Crystal  Theory  Remark  Result
Cmcm tantalum(V) nitride (001)/Fd$\bar{3}$m silicon(111) heterojunction  r2SCAN+rVV10 with HSE06 band edges  -  E$_v$(Ta$_3$N$_5$) - E$_v$(Si) -1.16 eV; E$_c$(Ta$_3$N$_5$) - E$_c$(Si) -0.04 eV
F$\bar{4}$3m gallium nitride (110)/F$\bar{4}$3m ScPdSb(110) heterojunction  r2SCAN+rVV10 with HSE06 band edges  -  E$_v$(GaN) - E$_v$(ScPdSb) -2.18 eV; E$_c$(GaN) - E$_c$(ScPdSb) 0.424 eV
P6$_3$mc zinc oxide (0001)A/P6$_3$/mmc InGaO$_3$(0001) heterojunction  r2SCAN+rVV10 with HSE06 band edges  -  E$_v$(ZnO) - E$_v$(InGaO$_3$) 0.67 eV; E$_c$(ZnO) - E$_c$(InGaO$_3$) -0.10 eV
F$\bar{4}$3m cadmium sulfide (110)/P$\bar{4}$m2 AlInAs$_2$(100) [zincblende (110)] heterojunction  r2SCAN+rVV10 with HSE06 band edges  not checked against measurements  E$_v$(CdS) - E$_v$(AlInAs$_2$) -1.37 eV; E$_c$(CdS) - E$_c$(AlInAs$_2$) -0.65 eV
F-43m LiAlSi(110) on I-42d CuGaS2(110)  r2SCAN+rVV10 with HSE06 band edges  -  E$_v$(LiAlSi) - E$_v$(CuGaS$_2$) 0.859 eV; E$_c$(LiAlSi) - E$_c$(CuGaS$_2$) -0.861 eV
Pm$\bar{3}$m Ca$_3$PN(100)/Pm$\bar{3}$m barium stannate (100) heterojunction  r2SCAN+rVV10 with HSE06 band edges  -  E$_v$(Ca$_3$PN) - E$_v$(BaSnO$_3$) 3.22 eV; E$_c$(Ca$_3$PN) - E$_c$(BaSnO$_3$) 2.25 eV
R$\bar{3}$ zinc metatitanate (10$\bar{1}$4)/F$\bar{4}$3m cadmium sulfide (110) heterojunction  r2SCAN+rVV10 with HSE06 band edges  -  E$_v$(ZnTiO$_3$) - E$_v$(CdS) -1.48 eV; E$_c$(ZnTiO$_3$) - E$_c$(CdS) 1.17 eV
P-3m1 HfS2(0001) on P31c Si3N4(10-10)  r2SCAN+rVV10 with HSE06 band edges  -  E$_v$(HfS$_2$) - E$_v$(Si$_3$N$_4$) -0.917 eV; E$_c$(HfS$_2$) - E$_c$(Si$_3$N$_4$) -5.21 eV
P2$_1$/c strontium metaniobate (010)/I$\bar{4}$2d zinc germanium arsenide (110) heterojunction  r2SCAN+rVV10 with HSE06 band edges  -  E$_v$(SrNb$_2$O$_6$) - E$_v$(ZnGeAs$_2$) -3.75 eV; E$_c$(SrNb$_2$O$_6$) - E$_c$(ZnGeAs$_2$) -0.26 eV
Pnma MoO3(100) on Fm-3m RbBr(100)  r2SCAN+rVV10 with HSE06 band edges  -  E$_v$(MoO$_3$) - E$_v$(RbBr) -2.28 eV; E$_c$(MoO$_3$) - E$_c$(RbBr) -4.43 eV
F$\bar{4}$3m zinc selenide (110)/Cmc2$_1$ barium magnesium fluoride (010) heterojunction  r2SCAN+rVV10 with HSE06 band edges  -  E$_v$(ZnSe) - E$_v$(BaMgF$_4$) 4.99 eV; E$_c$(ZnSe) - E$_c$(BaMgF$_4$) -2.13 eV
R$\bar{3}$c Al$_6$Ge$_5$(10$\bar{1}$1)/Cmc2$_1$ disilicon dinitride oxide (100) heterojunction  r2SCAN+rVV10 with HSE06 band edges  -  E$_v$(Al$_6$Ge$_5$) - E$_v$(Si$_2$N$_2$O) 3.17 eV; E$_c$(Al$_6$Ge$_5$) - E$_c$(Si$_2$N$_2$O) -2.68 eV
I-42d CdSnP2(101) on I-42d CdSiAs2(101)  r2SCAN+rVV10  not checked against measurements  E$_v$(CdSnP$_2$) - E$_v$(CdSiAs$_2$) -0.13 eV; E$_c$(CdSnP$_2$) - E$_c$(CdSiAs$_2$) -0.41 eV
P$\bar{4}$m2 AlInAs$_2$(001) [zincblende (100)]/C2/m aluminum niobate (001) heterojunction  r2SCAN+rVV10 with HSE06 band edges  -  E$_v$(AlInAs$_2$) - E$_v$(AlNbO$_4$) 4.05 eV; E$_c$(AlInAs$_2$) - E$_c$(AlNbO$_4$) 0.34 eV
P$\bar{3}$m1 GST(0001)/P4$_2$/nmc hafnium oxide (001) heterojunction, coincidence cell 2  r2SCAN+rVV10 with HSE06 band edges  -  E$_v$(Ge$_2$Sb$_2$Te$_5$) - E$_v$(HfO$_2$) 4.02 eV; E$_c$(Ge$_2$Sb$_2$Te$_5$) - E$_c$(HfO$_2$) -1.96 eV
R$\bar{3}$m RbLaO$_2$(10$\bar{1}$1)/P6$_3$/mmc indium monoselenide (0001) heterojunction  r2SCAN+rVV10 with HSE06 band edges  -  E$_v$(RbLaO$_2$) - E$_v$(InSe) 0.379 eV; E$_c$(RbLaO$_2$) - E$_c$(InSe) 4.00 eV
I4/m XeIF$_7$(112)/F$\bar{4}$3m cadmium sulfide (110) heterojunction  r2SCAN+rVV10 with HSE06 band edges  -  E$_v$(XeIF$_7$) - E$_v$(CdS) -2.92 eV; E$_c$(XeIF$_7$) - E$_c$(CdS) -0.336 eV
Fm$\bar{3}$m strontium fluoride (111)/P6$_3$/mmc indium monoselenide (0001) heterojunction  r2SCAN+rVV10 with HSE06 band edges  -  E$_v$(SrF$_2$) - E$_v$(InSe) -3.86 eV; E$_c$(SrF$_2$) - E$_c$(InSe) 4.09 eV
P$\bar{4}$m2 AlInP$_2$(112) [zincblende (110)]/P$\bar{3}$m1 tin diselenide (0001) heterojunction  r2SCAN+rVV10 with HSE06 band edges  -  E$_v$(AlInP$_2$) - E$_v$(SnSe$_2$) 0.06 eV; E$_c$(AlInP$_2$) - E$_c$(SnSe$_2$) 0.98 eV
Pnma Sr3SiO(100) on F-43m CdS(110)  r2SCAN+rVV10 with HSE06 band edges  -  E$_v$(Sr$_3$SiO) - E$_v$(CdS) 1.80 eV; E$_c$(Sr$_3$SiO) - E$_c$(CdS) 0.37 eV
I$\bar{4}$2d magnesium germanium arsenide (100)/I$\bar{4}$2d cadmium germanium arsenide (100) heterojunction, coincidence cell 2  r2SCAN+rVV10  not checked against measurements  E$_v$(MgGeAs$_2$) - E$_v$(CdGeAs$_2$) -0.38 eV; E$_c$(MgGeAs$_2$) - E$_c$(CdGeAs$_2$) 0.72 eV
I-42d CuAlTe2(001) on F-43m InP(100), fit 2  r2SCAN+rVV10  not checked against measurements  E$_v$(CuAlTe$_2$) - E$_v$(InP) 0.98 eV; E$_c$(CuAlTe$_2$) - E$_c$(InP) 1.49 eV
I$\bar{4}$2d magnesium germanium phosphide (110)/R$\bar{3}$m cesium dichloroiodide (11$\bar{2}$0) heterojunction  r2SCAN+rVV10 with HSE06 band edges  -  E$_v$(MgGeP$_2$) - E$_v$(CsICl$_2$) 1.63 eV; E$_c$(MgGeP$_2$) - E$_c$(CsICl$_2$) 0.51 eV
I41/amd YPO4(110) on P42/mnm SnO2(101)  r2SCAN+rVV10 with HSE06 band edges  -  E$_v$(YPO$_4$) - E$_v$(SnO$_2$) -0.783 eV; E$_c$(YPO$_4$) - E$_c$(SnO$_2$) 4.24 eV
P$\bar{4}$m2 AlInP$_2$(112) [zincblende (110)]/Pnma lanthanum scandate (100) heterojunction  r2SCAN+rVV10 with HSE06 band edges  -  E$_v$(AlInP$_2$) - E$_v$(LaScO$_3$) 2.64 eV; E$_c$(AlInP$_2$) - E$_c$(LaScO$_3$) -1.01 eV